DFT results

compound	symmetry	method	result	experimental value
Zr2CoGe	P21/m	r²SCAN	G 59.1 GPa; modulus of elasticity 154 GPa; Poisson ratio 0.30; density 7.28 g/cm3; bulk modulus under hydrostatic loading 130 GPa; universal anisotropy index (5G_V/G$_R$ + K$_V$/K$_R$ − 6) 1.9	-
B$_2$SnTa$_3$	No. 194	r²SCAN	G 113 GPa; modulus of elasticity 283 GPa; Poisson ratio 0.26; density 12.8 g/cm3; bulk modulus under hydrostatic loading 194 GPa; universal anisotropy index (5G_V/G$_R$ + K$_V$/K$_R$ − 6) 0.29	-
Ag$_2$Fe$_2$MnO$_{12}$P$_3$	No. 15	r2SCAN+U	G 48.2 GPa; modulus of elasticity 129 GPa; Poisson ratio 0.33; density 4.88 g/cm3; bulk modulus under hydrostatic loading 127 GPa; universal anisotropy index (5G_V/G$_R$ + K$_V$/K$_R$ − 6) 0.33	-
C$_3$Ca$_2$K$_2$O$_9$	No. 146	r²SCAN	G 19.6 GPa; modulus of elasticity 52.1 GPa; Poisson ratio 0.33; density 2.67 g/cm3; bulk modulus under hydrostatic loading 49.9 GPa; universal anisotropy index (5G_V/G$_R$ + K$_V$/K$_R$ − 6) 0.62	-
AsO$_5$Sb	No. 15	r2SCAN+rVV10	G 44 GPa; modulus of elasticity 112 GPa	-
KFePdF6	I4/mmm	r2SCAN+U	G 31 GPa; modulus of elasticity 83 GPa	-
Ga$_5$Ni$_2$Sr	No. 71	r²SCAN	G 51.6 GPa; modulus of elasticity 127 GPa; Poisson ratio 0.23; density 6.70 g/cm3; bulk modulus under hydrostatic loading 78.6 GPa; universal anisotropy index (5G_V/G$_R$ + K$_V$/K$_R$ − 6) 0.18	-
CeKS$_4$Si	No. 4	r2SCAN+rVV10	G 15.5 GPa; modulus of elasticity 38.7 GPa; Poisson ratio 0.25; density 3.16 g/cm3; bulk modulus under hydrostatic loading 25.1 GPa; universal anisotropy index (5G_V/G$_R$ + K$_V$/K$_R$ − 6) 0.65	density 3.176 g/cm³ (monoclinic, single crystal, from X-ray cell)